In₃Sb₂As (I4/mmm) (+0.8% uniaxial strain along [110]) was studied in r2SCAN meta-GGA, where its average strain perpendicular to the loading direction equals -0.146 %.
Within r2SCAN meta-GGA, YZr₁₅N₁₆ (Im3̄m) (no spin) is found to have an E_f of -1.94 eV per atom.
ScInS₃ (P2₁/m) was studied in PET-OMat-S+D3(BJ) (machine-learned potential), where its minimum optical phonon frequency ω_min at the Γ point (imaginary modes negative) equals 30.21 1/cm.
Within r2SCAN+rVV10, ordered K₀.₅Na₀.₅Cu₃S₂ (P3̄m1) is found to have a shear modulus of 14 GPa and an elastic modulus of 35 GPa.
Within r2SCAN meta-GGA, NaHgPO4 (Cmcm) (at 300 K) is found to have a median phonon MFP for thermal transport of 12 nm, a median heat-carrier speed of 3.4 km/s and a median heat-carrier lifetime of 4.0 ps.
Within r2SCAN meta-GGA, Ba₃Rh(BO₃)₃ (R3̄) is found to have an αe of 6.92, a hole Fröhlich parameter αh of 12.4 and a mean polar LO phonon energy of 48 meV.
Within r2SCAN+rVV10 and r2SCAN, ScSb₃Te₆ (R3̄m) is found to have a hole Fröhlich parameter αh of 0.573, a hole polaron binding energy of 9.0 meV, a polaron mass for holes of 0.51 m₀ and a mean polar LO phonon energy of 16 meV.
Ba₃Sc₂WO₉ (P3̄m1) was studied in r2SCANh, where its cell volume per atom equals 13.9 Å^3/atom.
NaDyO₂ (I4₁/amd) was studied in r2SCAN meta-GGA, where its E_f equals -3.07 eV per atom.
Within r2SCAN+rVV10, the Li₂CdSnSe₄ (112) surface (I4̄2m) is found to have a surface formation energy of 0.65 J/m².
Within r2SCAN+rVV10, K₈SrTe₆ (I4̄2m) is found to have an imaginary dielectric function ε2 (interband only) at 3 eV of 0.33 and an imaginary dielectric function ε2 (interband only) at 5 eV of 6.7.
SrPdBi₂ (Cmcm) was studied in r2SCAN+rVV10, where its Sr 4d projected DOS at the Fermi level (states/eV per Sr atom) equals 0.24, its Pd 4d projected DOS at the Fermi level (states/eV per Pd atom) equals 0.28, its Bi 6s projected DOS at the Fermi level (states/eV per Bi atom) equals 0.036 and its Bi 6p projected DOS at the Fermi level (states/eV per Bi atom) equals 0.43.
Within HSE06 hybrid DFT, a La–W defect pair (La_{Zr}–W_{Hf}) in ordered Hf₀.₅Zr₀.₅O₂ (Pc) (an ordered alloy) (remark: La_Zr–W_Hf(-7) may not be converged; some electrons of La_Zr–W_Hf(-7) may be the host's own; the host may rearrange around La_Zr–W_Hf(-7); some electrons of W_Hf(-6) may be the host's own; W_Hf(-6) may not be converged; the host may rearrange around W_Hf(-6)) is found to have a binding energy (La_{Zr}⁻ + W_{Hf}⁶⁻ ⇌ (La_{Zr}-W_{Hf})⁷⁻, energy cost of separating the pair) of -0.25 eV.
Nd₂BiN (P4/nmm) was studied in r2SCAN+rVV10, where its volume-specific absorption cross-section σ_abs/V of a small sphere in H₂O (400–700 nm) equals 10 μm²/μm³ and its volume-specific absorption cross-section σ_abs/V of a small sphere in H₂O (700–1350 nm) equals 4.3 μm²/μm³.
Within HSE06 hybrid DFT, Y₃RuAl₃Sn₂ (P6̄2m) is found to have an electronic DOS in a window of about ±0.2 eV centered on the Fermi energy of 0.205 states/eV per atom.
Within HSE06 hybrid DFT, CaP₂ (Pna2₁) is found to have a calculated bandgap of 1.76 eV.
Electrons in SrCaCr2O8 (I-4m2) was studied in HSE06 + spin-orbit coupling, where its Seebeck coefficient at 900 K and a carrier concentration of 1e+18 cm⁻³ equals -681 μV K⁻¹, its Seebeck coefficient at 900 K and a carrier concentration of 1e+19 cm⁻³ equals -483 μV K⁻¹, its Seebeck coefficient at 900 K and a carrier concentration of 1e+20 cm⁻³ equals -288 μV K⁻¹ and its Seebeck coefficient at 900 K and a carrier concentration of 1e+21 cm⁻³ equals -118 μV K⁻¹.
YRhPt₂Ge₂ (P3̄m1) was studied in r2SCAN meta-GGA, where its Pt–Ge nearest-neighbor distance equals 2.46 Å, its Rh–Ge nearest-neighbor distance equals 2.76 Å and its Y–Pt nearest-neighbor distance equals 3.10 Å.
Ti₃Mn₂Rh (P4/mmm) was studied in r2SCAN + spin-orbit coupling, where its magnetic anisotropy energy density equals -0.028 MJ/m³ and its spin magnetization equals 0.09 T.
Within r2SCAN+U, FeV(PO₄)₂F₂ (P1̄) is found to have an electron DOS effective mass of 5.7 m₀, an effective density of states in the conduction band at 300 K of 3.4e+20 cm^-3, a separation between the lowest conduction band and the next one of the same spin of 0.01 eV, an effective hole mass of 5.9 m₀, a hole DOS effective mass of 6.7 m₀ and a Nv at 300 K of 4.3e+20 cm^-3.
Within r2SCAN+U ΔSCF, scaled to measurement, K₂Lu(CO₃)(PO₄) (P2₁/m) is found to have a predicted lowest Ce³⁺ 4f → 5d excitation energy of 3.91 eV.
GdVO3 (Pnma) was studied in r2SCAN+U, where its mean local plus induced spin moment per Gd atom equals 7 μ_B and its mean local plus induced spin moment per V atom equals 2 μ_B.
Ca3Al3NbSi2O14 (P321) was studied in r2SCAN meta-GGA, where its u_rms of Ca along c at 298 K equals 0.085 Å, its r.m.s. amplitude of thermal vibration of Ca transverse to the c-axis at T = 298 K equals 0.103 Å, its u_rms of Al along c at 298 K equals 0.070 Å, its r.m.s. amplitude of thermal vibration of Al transverse to the c-axis at T = 298 K equals 0.076 Å, its u_rms of Nb along c at 298 K equals 0.060 Å and its r.m.s. amplitude of thermal vibration of Nb transverse to the c-axis at T = 298 K equals 0.071 Å.
Within r2SCAN+rVV10, ordered Rb₀.₅Na₀.₅ZnSb (P3̄m1) is found to have a calculated bandgap of 1.01 eV.
K₂ZrGeS₅ (Cmc2₁) was studied in r2SCAN+rVV10 shifted to the HSE06 gap, where its calculated absorption edge offset above Eg equals 0.17 eV, its direct absorption onset at α = 10 μm⁻¹ equals 3.54 eV, its α at 589 nm (direct transitions only) equals 1.2 per μm and its ideal PCE at 0.5 μm absorber thickness (direct transitions only) equals 18.4 %.
Within r2SCAN, against HSE06's band edges, Mo on B's site in B4C (Cm) is found to have a donor level below the CBM of 1.94 eV, an acceptor energy level EA measured from the top of the valence band of 2.18 eV and an energy separation between the deepest defect level and the nearest band edge of 1.86 eV.
Within r2SCAN meta-GGA, Rb₃AgHg₂F₉ (P3̄m1) is found to have a zz component of the Ag electric-field-gradient tensor in its principal axis system of 0.23 ×10²¹ V/m² and a ηQ(Ag) of 0.00.
Mg2AlIn3O8 (R-3m) was studied in MACE-MPA-0 (machine-learned potential), where its Hill-averaged shear modulus GH equals 64.16 GPa, its Young's modulus (Voigt–Reuss–Hill average) equals 166.9 GPa, its C11 equals 230.6 GPa, its C12 equals 100.2 GPa, its C13 equals 83.83 GPa and its C33 equals 261.9 GPa.
Within WC, W2V2Si3Ge (Pm) is found to have an electronic DOS in a window of about ±0.2 eV centered on the Fermi energy of 0.604 states/eV per atom.
1T-VTe2 (P-3m1) (-3% biaxial strain in the (0001) plane) was studied in DFT-LDA (remark: doubtful), where its minimum optical phonon frequency ω_min at the Γ point (imaginary modes negative) equals 109.2 1/cm.
Nb₄V₂Ga₃N₃ (C2/c) was studied in r2SCAN meta-GGA, where its ⟨q_Bader⟩(Nb) equals 1.25 e, its ⟨q_Bader⟩(V) equals 1.15 e, its ⟨q_Bader⟩(Ga) equals -0.68 e and its ⟨q_Bader⟩(N) equals -1.75 e.
TlMn(SO₄)₂ (P1̄) was studied in r2SCAN+U, where its critical temperature for antiferromagnetic order equals 8.2 K, its MFA critical temperature Tc equals 18 K, its TCW equals 2.2 K, its magnon bandwidth W equals 3.7 meV, its maximum spin-wave velocity equals 0.98 km/s and its slowest magnon speed equals 0.07 km/s.